Calculated properties

DFT (r2SCAN) gives zirconium dioxide (ZrO2) in Pnma a vibrational entropy (50 K) of 2.1 J/(mol K), a vibrational entropy (100 K) of 9.9 J/(mol K), a vibrational entropy (200 K) of 30.9 J/(mol K), a vibrational entropy (298 K) of 50.7 J/(mol K), a vibrational entropy (600 K) of 95.1 J/(mol K) and a vibrational entropy (1000 K) of 131.4 J/(mol K). Experimentally, ZrO2 (phase not stated) has a standard entropy of 50.36 J/(mol K) (298 K).
DFT (r2SCAN) predicts that Li8PuO6 in R-3 has a vibrational entropy (50 K) of 10 J/(mol K), a vibrational entropy (100 K) of 44 J/(mol K), a vibrational entropy (200 K) of 144 J/(mol K), a vibrational entropy (298 K) of 243 J/(mol K), a vibrational entropy (600 K) of 465 J/(mol K) and a vibrational entropy (1000 K) of 646 J/(mol K).
DFT (r2SCAN) predicts that AgAlSiS4 in I-4 has a vibrational entropy (50 K) of 25.2 J/(mol K), a vibrational entropy (100 K) of 65.8 J/(mol K), a vibrational entropy (200 K) of 137.9 J/(mol K), a vibrational entropy (298 K) of 193.2 J/(mol K), a vibrational entropy (600 K) of 304.5 J/(mol K) and a vibrational entropy (1000 K) of 391.3 J/(mol K).
DFT (r2SCAN) predicts that Sr2CuFeO3S in P4/nmm has a vibrational entropy (50 K) of 19.2 J/(mol K), a vibrational entropy (100 K) of 65.6 J/(mol K), a vibrational entropy (200 K) of 152.8 J/(mol K), a vibrational entropy (298 K) of 217.6 J/(mol K), a vibrational entropy (600 K) of 347.2 J/(mol K) and a vibrational entropy (1000 K) of 446.4 J/(mol K).